When RbKNaBr₃ [P2₁/m] is calculated with r²SCAN+rVV10, the conduction-band density-of-states effective mass is 0.38 m_0, the effective DOS Nc (T = 300 K) is 5.9e+18 per cm³, the energy distance from the lowest conduction band to the next is 1.04 eV, the effective mass of holes is 1.6 m_0, the hole density-of-states effective mass is 6.8 m_0 and the hole effective density of states (Nv) at 300 K is 4.5e+20 per cm³.
When SrTe2O5 [P21/c] is calculated with r2SCAN meta-GGA, the me* (9° from [101]) is 0.68 m_0, the effective mass of electrons along the crystallographic b axis is 0.90 m_0 and the me* (4° from [101̄]) is 2.8 m_0.
We ran r2SCAN meta-GGA on SrSnV₂O₈ [P3̄m1] and found that its bulk elastic modulus is 79 GPa.
When F_S in CdGaAsS [R3m] is calculated with HSE06 hybrid DFT, the charge-state transition level (1+/0) referenced to the VBM is 1.39 eV and the charge-state transition level (1+/0) under the CBM is 0.00 eV.
We ran optB88-vdW on LaAuSb₂ [P4/nmm] and found that its ΔHf is -0.78 eV/atom.
We ran r2SCAN meta-GGA on CaTa₂O₆ [C2/m] (remark: doubtful) and found that its harmonic mean of the directional hole effective masses is 1.421 m_0.
When Sr_Rb in RbAgC₂ [P4/mmm] (1 in every 8 substituted) is calculated with r2SCAN meta-GGA, the substitution energy is -0.60 eV.
When La2Ga3 [Cmce] is calculated with r2SCAN meta-GGA, the absorptive part of the interband relative permittivity at 0.5 eV is 51, the absorptive part of the interband relative permittivity at 0.75 eV is 31, the absorptive part of the interband relative permittivity at 1 eV is 26, the absorptive part of the interband relative permittivity at 1.25 eV is 27, the absorptive part of the interband relative permittivity at 1.5 eV is 28 and the absorptive part of the interband relative permittivity at 2 eV is 28.
We ran r²SCAN+rVV10 on Rb₃Sc₂PuS₆ [C2/m] and found that its ΔE_hull is 12 meV per atom, its atomisation energy per atom is 4.75 eV/atom, its ρ_calc is 4.26 g/cm^3 and its formation energy per atom including spin-orbit coupling is -1.983 eV/atom.
We ran r2SCAN meta-GGA on Fe₃Pt₅Si [P4/mmm] and found that its shear modulus is 90 GPa and its Young's modulus is 237 GPa.
When Sr₂FeTaO₆ [P2₁/c] is calculated with r²SCAN+U, the mean on-site interatomic force constant (IFC) for Sr is 102 N/m, the mean on-site interatomic force constant (IFC) for Fe is 238 N/m, the mean on-site interatomic force constant (IFC) for Ta is 501 N/m and the mean on-site interatomic force constant (IFC) for O is 189 N/m.
We ran GFN1-xTB (tight binding) on Ga₄NPAs₂ [P4̄m2] and found that its V/N is 20.4 Å³/atom.
We ran r²SCAN + spin-orbit coupling on Hf₃FeN [Cmcm] and found that its μ_orb of Fe (spins ∥ c) is 0.039 Bohr magnetons and its iron orbital moment m_orb for S ∥ a is 0.052 Bohr magnetons.
We ran r2SCAN meta-GGA on amorphous Al₂O₃ with a PbTa metal gate (remark: a learned potential made the glass) and found that its separated-electrode WF is 4.160 eV and its work of separation W_sep without relaxation is 0.232 J/m2.
We ran r2SCAN meta-GGA on La₆RhIr₂Au [R3] and found that its iridium 5d occupation number per atom is 8.0, its barycentre of the filled part of the Ir 5d band referenced to the Fermi energy is -2.76 eV, its gold 5d occupation number per atom is 9.5 and its barycentre of the filled part of the Au 5d band referenced to the Fermi energy is -5.23 eV.
When CuS₂O₇ [P1̄] is calculated with AM05 (remark: doubtful: a missing or small moment may come from starting with too little spin, or none), the largest single-site spin moment (m_max) is 0.000 Bohr magnetons.
When Fe substituting for Mn in MgMnPt2 [P4/mmm] (1 in 8) is calculated with r2SCAN meta-GGA (remark: not the ground state; doubtful: it includes the strain energy of another functional's geometry), the substitution energy is 0.96 eV.
We ran r2SCAN meta-GGA on Y₄GeCSb [Cmcm] and found that its R at λ = 450 nm is 38 %, its R at λ = 550 nm is 41 %, its R at λ = 633 nm is 39 % and its R at λ = 650 nm is 38 %.
When Gd₂GeO₅ [Pnma] (600 K) is calculated with r2SCAN meta-GGA, the cubic-to-harmonic force ratio in percent at classical thermal displacements is 21, the percent of heat-carrying phonon scattering due to four-phonon processes is 7 and the coherences' conductivity κC as a percentage of total lattice thermal conductivity is 19.
We ran r²SCAN+rVV10 on Tl₂CdSnTe₄ [I4̄2m] (300 K) and found that its frequency at 50% cumulative lattice thermal conductivity is 22 cm-1 and its frequency at 90% cumulative lattice thermal conductivity is 82 cm-1.
We ran r2SCAN meta-GGA on calcium ferrite-type CaAl₂O₄ [Pnma] and found that its ρ_calc is 3.99 g/cm^3, its decomposition energy (negative if stable) is 32 meV per atom and its atomisation energy per atom is 6.24 eV/atom. As measured, CaAl2O4 (monoclinic, P21/c) has a density of 2.98 g/cm³ (298 K).
We ran r²SCAN and r²SCAN+rVV10 on Ba(PF₆)₂ [P4̄m2] and found that its max. EO coefficient rij is 2.47 pm/V, its largest EO figure of merit n³r is 6.13 pm/V and its largest n³r divided by the dielectric constant along the field is 1.50 pm/V.
When Im-3m Ta(110) on F-43m CdSe(110) is calculated with r²SCAN+rVV10, the minimum interfacial distance is 2.56 Å and the potential step due to the interface dipole is 0.28 eV.
When Mg₂MnWO₆ [P2₁/c] (antiferromagnetic order between adjacent (001) planes) is calculated with PBEsol+SOC, the total magnetic moment per atom is 0.00 μ_B/atom.